First-principles data

Sc2InAl2N5 [I4mm] by r²SCAN -> volume of the unit cell (20 atoms) 211.6 Å³
rhombohedral NiAg₆ [R-3m, no. 166] by r²SCAN -> volume of the unit cell (hexagonal axes) 344.5 Å³, number of atoms in the cell 21
cubic LaNiBi [F-43m, no. 216] by PBEsol -> volume of the unit cell 291.0 Å³, number of atoms in the cell 12
Hf2ZrNi4As4 [I-42m] by r2SCAN+rVV10 -> volume of the unit cell 375.1 Å³, number of formula units Z 2
GeCSi6 [Pm] by PET-OMAD-S (machine-learned potential) -> volume of the unit cell (8 atoms) 139.8 Å³, volume per atom 17.48 Å³
orthorhombic Y₂AlGe₃ [Pnma, no. 62] by r²SCAN -> volume of the unit cell (24 atoms) 506.6 Å³
cubic Hf₃InC [Pm-3m, no. 221] by r²SCAN -> volume of the unit cell (Z = 1) 91.10 Å³
monoclinic La₂Y₅Ac₄ScO₁₈ [P2₁/c, no. 14] by r²SCAN -> volume of the unit cell (Z = 2) 926.4 Å³